First-principles data

NbOBr2Cl (space group C2) | r2SCAN+rVV10 | electron effective mass: 6.30 m_0
CaGeN2 (space group I-42d) | r2SCAN meta-GGA | D_calc: 4.44 g/cm3 | formation energy with respect to competing phases: 6 meV/atom | cohesive energy (E_coh): 4.67 eV/atom
BiAsSe3 (space group R3m), vacancy on the selenium sublattice (VSe), position 3a, x/a = 0, y/b = 0, z/c = 0.82 | HSE06 hybrid DFT (remark: further charges may be stable) | charge-state transition level (+/2+) referenced to the VBM: 0.77 eV | charge-state transition level (+/2+) under the CBM: 0.00 eV | charge-state transition level (0/+) referenced to the VBM: 0.77 eV | charge-state transition level (0/+) under the CBM: 0.00 eV
VRu2Zn (space group Fm-3m), neutral vacancy on the zinc sublattice (v(Zn)), supercell of 32 atoms | N12 | density of states within about 0.4 eV of the Fermi energy: 0.947 states/eV per atom
delafossite silver aluminate (space group R-3m), substitutional titanium impurity at the aluminum site (TiAl) | r2SCAN with HSE06 band edges (remark: further charges may be stable) | charge-state transition level (0/+) referenced to the VBM: 2.13 eV | charge-state transition level (0/+) under the CBM: 0.67 eV
HfSi2O6 (space group C2/c), at a temperature of 300 K | r2SCAN meta-GGA | lattice thermal conductivity κ_L: 11 W/(m·K) | lattice thermal conductivity without isotope scattering: 11 W/(m·K) | lattice thermal conductivity of a polycrystal with 100 nm grains: 6.6 W/(m·K) | phononic thermal diffusivity: 5.0 mm²/s | isochoric heat capacity Cv: 2.11 MJ/(m³ K) | specific-heat-weighted anharmonic phonon linewidth in percent of frequency: 1.1
ye'elimite (calcium sulfoaluminate) (space group I-43m) | r2SCAN meta-GGA | convex hull distance ΔE_hull: 37 meV/atom | cohesive energy (E_coh): 5.98 eV/atom | D_calc: 2.70 g/cm3 [observed: Ca4Al6O12(SO4) (ye'elimite, I4132): density 2.61 g/cm³ (from unit cell, X-ray)]
Hf2ZrIrN (space group Cmcm) | r2SCAN meta-GGA | real part ε_1 of the complex permittivity for 633 nm light: -0.08 | imaginary relative permittivity (2nk) at 633 nm: 18
Te2SO7 (space group Pmn2_1), negative charge carriers (e⁻) | r2SCAN+SOC | S at carrier concentration 1e+18 cm⁻³ and T = 300 K: -657 uV/K | S at carrier concentration 1e+19 cm⁻³ and T = 300 K: -459 uV/K | S at carrier concentration 1e+20 cm⁻³ and T = 300 K: -267 uV/K | S at carrier concentration 1e+21 cm⁻³ and T = 300 K: -103 uV/K
ZnGa2GeN4 (space group P-42m) | Slack's formula on r2SCAN's elastic constants | κ_lat at 300 K from Slack's equation: 23.0 W/(m·K)
C2H6TeI2 (dimethyltellurium diiodide) (space group C2/c) | r2SCAN+rVV10 | shear modulus of elasticity: 3.6 GPa | Young modulus: 9.5 GPa | Poisson ratio: 0.33 | D_calc: 3.42 g/cm3 | bulk modulus of elasticity: 8.8 GPa | universal anisotropy index (5G_V/G_R + K_V/K_R − 6): 6.1
trigonal Ta2C (01-11)/orthorhombic BiCuS2 (001) Schottky contact | r2SCAN+rVV10 with HSE06 band edges (remark: this method failed a lab check: a barrier's change between two metals on one substrate) | hole Schottky barrier: 0.93 eV
V12AlGe3 (space group Pmmm) | r2SCAN meta-GGA | DOS(E_F): 1.18 per eV per atom
CsRb2PuF6 (space group P2_1/c) | r2SCAN meta-GGA | bulk elastic modulus: 25 GPa
Cu2AlBSe4 (space group I-4) | r2SCAN+rVV10 | D_calc: 5.26 g/cm3 | formation energy with respect to competing phases: 31 meV/atom | cohesive energy (E_coh): 4.08 eV/atom
Cu3AuZn6 (space group P21/m) | r2SCAN meta-GGA | Bader partial charge averaged over Cu sites: -0.14 e | Bader partial charge averaged over Au sites: -0.70 e | Bader partial charge averaged over Zn sites: 0.19 e
Sr2InGaO5 (space group Cmc21), electrons | r2SCAN+SOC | peak τ-scaled power factor σS²/τ at 300 K: 2.4 ×10¹⁰ W/(m K² s) | peak τ-scaled power factor σS²/τ at 600 K: 6.6 ×10¹⁰ W/(m K² s) | peak τ-scaled power factor σS²/τ at 900 K: 12 ×10¹⁰ W/(m K² s)
Rb2NaVOF5 (space group I4mm) | r2SCAN+U | electron occupation of the 4p subshell per rubidium atom: 6.0 | occupied Rb 4p band center relative to the valence band maximum: -9.44 eV | electron occupation of the 3d subshell per vanadium atom: 2.9 | occupied V 3d band center relative to the valence band maximum: -3.39 eV | electron occupation of the 2p subshell per oxygen atom: 4.8 | occupied O 2p band center relative to the valence band maximum: -3.03 eV
In in place of Si at the interface of C49-TiSi2(021) on Si(110), 1.19×10¹⁴ per cm² | r2SCAN meta-GGA (remark: a lone dopant may differ; an idealized interface; this method failed its lab check) | Φ_Bn: 0.30 eV | φ_B,p: 0.48 eV
Ag(NO3)2 (silver(II) nitrate) (space group P2_1/c) | r2SCAN+rVV10 | area-normalized exfoliation energy: 23.0 meV/Å² | exfoliation energy E_exf: 67 meV/atom | ionization potential of the 2D sheet: 7.46 eV | single-layer electron affinity: 7.00 eV
CsRb3Zn2F9 (space group P-3m1) | r2SCAN meta-GGA | calculated insulating-spin bandgap: 5.68 eV
Fm-3m Rh2P(100) on Fm-3m NbN(100) | r2SCAN+rVV10 | ideal work of separation (W_sep): 3.44 J/m2 | shortest interatomic distance across the interface: 2.23 Å | contact potential difference Φ(Rh2P) − Φ(NbN): 1.29 eV
FeHfF6 (space group Immm) | r2SCAN+U | electron density-of-states effective mass: 12 m_0 | effective DOS N_c (T = 300 K): 9.9e+20 cm⁻³ | ΔE to next CB (same spin): 0.08 eV | m_h: 33 m_0 | m_dh*: 18 m_0 | effective DOS N_v (T = 300 K): 1.9e+21 cm⁻³
wolframite indium tantalate | HSE06@PBE | calculated VBM–CBM gap: 5.46 eV
KCN (potassium cyanide) (space group Cc), at 0.5 GPa | mTASK | calculated direct band gap: 7.891 eV
CH6N6O5 (space group P-1) | HSE06 hybrid DFT | calculated VBM–CBM gap: 4.79 eV
Ca3FeRhO6 (space group R-3c) | r2SCAN+U and HSE06 | vibrational frequency with the highest IR intensity: 280 cm-1 | maximum IR mode intensity: 1517 km/mol | infrared intensity sum: 7685 km/mol | max. polar LO freq.: 685 cm-1
SiSe (silicon monoselenide) (space group Cmc2_1), negative charge carriers (e⁻) | r2SCAN+SOC (remark: The undoped crystal's own electrons and holes change the coefficient by 10 μV/K or more up to 10¹⁸ per cm³ at 600 K and up to 10¹⁹ at 900 K, and the second set's often at heavier doping and lower temperature too. Those values hang on the gap, and on giving electrons and holes the same relaxation time. r2SCAN usually makes a gap too narrow. HSE06 gives these bands a gap of 1.01 eV) | peak τ-scaled power factor σS²/τ at 300 K: 6.1 ×10¹⁰ W/(m K² s) | peak τ-scaled power factor σS²/τ at 600 K: 17 ×10¹⁰ W/(m K² s) | peak τ-scaled power factor σS²/τ at 900 K: 35 ×10¹⁰ W/(m K² s)
Rb3Ce3ThSe8 (space group R-3m) | r2SCAN+rVV10 | atomic volume: 35.0 Å^3/atom
Zn6S3Se2Te (space group P3m1) | MACE-MPA-0 (machine-learned potential) | lowest zone-centre optic mode frequency (negative when imaginary): 28.65 cm-1
Pt2SSe2Te (space group P3m1) | optB88-vdW | density of states within about 0.2 eV of the Fermi energy: 0.297 states/eV per atom
CePtIn (space group P-62m) | r2SCAN meta-GGA | √⟨u_c²⟩ of Ce at 298 K: 0.086 Å | rms displacement of Ce perpendicular to c at 298 K: 0.089 Å | √⟨u_c²⟩ of Pt at 298 K: 0.091 Å | rms displacement of Pt perpendicular to c at 298 K: 0.097 Å | √⟨u_c²⟩ of In at 298 K: 0.095 Å | rms displacement of In perpendicular to c at 298 K: 0.088 Å